Calculated properties

Compound  Space group  Theory  First-neighbor distance r(Zr–Co) [Å]  First-neighbor distance r(Zr–Pd) [Å]
Zr5Co2Pd intermetallic  I4/mcm  DFT-r2SCAN  2.61  2.81